When monoclinic CrMnZn$_2$ in Pm is calculated with r2SCAN, the states at the Fermi level per eV per atom of its element (Cr 3d) is 0.45, the states at the Fermi level per eV per atom of its element (Mn 3d) is 0.52 and the states at the Fermi level per eV per atom of its element (Zn 3d) is 0.009.

When tetragonal AcScO$_2$Se in P4mm is calculated with HSE06, the computed least direct gap is 4.42 eV, the computed band gap with spin-orbit coupling is 3.47 eV and the computed least direct gap with spin-orbit coupling is 4.20 eV.

When C6H14N8NiO2 in P21/c is calculated with r2SCAN+rVV10, the electrons per atom (filled shells, Ni 3d) is 8.5, the band centre from the valence band top (filled shells, Ni 3d) is -1.43 eV, the electrons per atom (filled shells, C 2p) is 2.7, the band centre from the valence band top (filled shells, C 2p) is -6.26 eV, the electrons per atom (filled shells, O 2p) is 4.4 and the band centre from the valence band top (filled shells, O 2p) is -4.20 eV.

When TiRe deposited on 3C-SiC (100) is calculated with r2SCAN, the interface energy is 0.87 J/m².

When hexagonal Hf$_2$Mn$_{12}$P$_7$ in P$\bar{6}$ is calculated with r2SCAN, the computed band gap is 0.0 eV.

When half-Heusler ScNiSb in F$\bar{4}$3m (carriers: holes) is calculated with full matrix elements in PBEsol, on HSE06's bands, the hole mobility from full matrix elements is 570 cm²/(V s).

When orthorhombic Sr$_2$PbO$_4$ (strontium orthoplumbate) in Pbam is calculated with Boltzmann equation in r2SCAN, the share of the lattice thermal conductivity that is tunnelling between modes in r2SCAN at 300 K is 3.75 %, the ratio of the best direction's lattice thermal conductivity to the worst's at 300 K by the Boltzmann equation in r2SCAN is 1.50, the lattice thermal conductivity in its worst direction at 300 K by the Boltzmann equation in r2SCAN is 5.92 W/(m K), the mean width of the phonons, as a share of their frequency, in r2SCAN at 300 K is 2.6 % and the mean lattice thermal conductivity at 300 K by the Boltzmann equation in r2SCAN is 6.93 W/(m K).

When Sr(111) on La2O3(0001) (A-type sesquioxide structure) is calculated with r2SCAN+rVV10, the spacing is 2.39 Å.

We ran SevenNet-l3i5 (machine-learned potential) on rhombohedral InGaMgSe$_4$ in R3m (remark: without LO-TO splitting) and found that its highest zone-center phonon frequency is 319 cm-1.

We ran r2SCAN on rhombohedral Sc$_5$N$_4$ in R$\bar{3}$m and found that its formation energy is -1.9 eV/atom.

We ran PBEsol on monoclinic Mo$_2$Ta$_2$C$_3$ in C2/m and found that its lowest optical phonon at the zone centre (negative if imaginary) is 134.1 cm⁻¹.

We ran r2SCAN on C15 ytterbium dialuminide and found that its permittivity at 633 nm (ε1) is -1.3 and its permittivity at 633 nm (ε2) is 20.

We ran r2SCAN+rVV10 on monoclinic C$_{16}$H$_{18}$N$_2$O$_3$ in P2$_1$ and found that its electron mass (along b) is 1.9 m_e, its electron mass (at 15° from the normal to the bc plane) is 3.2 m_e and its electron mass (at 15° from c) is 5.3 m_e.

When a $\mathrm{Mo_{In}}$ center in ZB indium phosphide (in the growth limit that most favours this defect) is calculated with r2SCAN+rVV10 with HSE06 band edges, the formation energy with Fermi level at valence band top (charge +3) is 2.41 eV, the formation energy with Fermi level at valence band top (charge +2) is 2.00 eV, the formation energy with Fermi level at valence band top (charge +1) is 1.79 eV, the formation energy with Fermi level at valence band top (charge 0) is 2.81 eV, the formation energy with Fermi level at valence band top (charge -1) is 4.21 eV and the formation energy with Fermi level at valence band top (charge -2) is 6.28 eV.

We ran r2SCAN on the (11$\bar{2}$) surface plane of monoclinic TiIr$_2$ in C2/m and found that its work function is 4.8 eV.

When orthorhombic Ba$_2$HgF$_8$ in Immm is calculated with r2SCAN, the net magnetic moment is 0.0 μB/atom.